First-principles data

Crystal	Space group	System	Method	Remark	Result
ReMnIr6	P4/mmm	-	DFT (r2SCAN)	-	volume 14.2 Å³/atom
cubic O7P2Ti	Pa-3	(1 0 0) surface plane, terminated by O over P	DFT (r2SCAN)	-	surface energy 0.72 J/m2
Cu2SnZr	P6_3/mmc	V_{Sn}×, under tin-rich conditions	DFT (r2SCAN)	-	unrelaxed formation energy 2.61 eV
Ba2F2Mn2OSe2	I4/mmm	-	DFT (r2SCAN)	-	energy above hull 0.0 meV/atom; cohesive energy 4.82 eV/atom; density 5.54 g/cm³
Mg2NiIn2	I41/amd	-	DFT (r2SCAN)	-	interband ε2 (3 eV) 10; interband ε2 (5 eV) 3.3
MnInAlTe4	I-4	-	r²SCAN+rVV10	-	calculated least direct gap 1.61 eV; calculated band gap with spin-orbit coupling 1.24 eV
CoTe4Ti4	Ibam	-	r²SCAN+rVV10	-	magnetisation 0.048 T; spin polarisation at Fermi level 79 %
Mo2Si3Ta2W	Ibam	-	DFT (r2SCAN)	-	nearest neighbours (Si–Si) 2.51 Å; nearest neighbours (W–W) 2.51 Å; nearest neighbours (Mo–Si) 2.58 Å; nearest neighbours (Ta–Si) 2.58 Å
CoLiO4P	C2/c	evaluated at temperature T = 300 K	r²SCAN+U	-	frequency below which heat is carried in 100 nm grains (50%) 108 cm-1; frequency below which heat is carried in 100 nm grains (90%) 240 cm-1
P42/mnm CrO2(110) on Im-3m Na(110)	-	-	r²SCAN+rVV10	-	work of separation 2.58 J/m²; shortest distance across 2.18 Å; contact potential 3.15 eV
Cu15S20Ti2V3	P-42m	-	DFT (r2SCAN)	metallic, and in good metals electrons carry most of the heat	bulk over shear modulus 1.87; longitudinal sound speed 4.37 km/s; transverse sound speed 2.44 km/s; mean sound speed 2.71 km/s; Debye temperature 299 K; minimum lattice thermal conductivity 0.70 W/(m K)
D8m Si3V5	-	-	DFT (r2SCAN)	-	net moment 0.00 μB/atom
Be2Cu2GeO5	Cc	-	DFT (r2SCAN)	-	density 4.86 g/cm³; energy above competing phases 82 meV/atom; cohesive energy 5.17 eV/atom
IrK3O6Rh2	C2/m	-	hybrid DFT (HSE06)	-	calculated band gap 2.93 eV
Al4Ir4Sr3	I-43m	-	DFT (r2SCAN)	-	absorption of a small sphere in water (400 to 700 nm) 30 μm²/μm³; absorption of a small sphere in water (700 to 1350 nm) 7.1 μm²/μm³
UFe2Al10	Cmcm	-	DFT (r2SCAN)	the magnetic order is undecided	net moment 0.00 μB/atom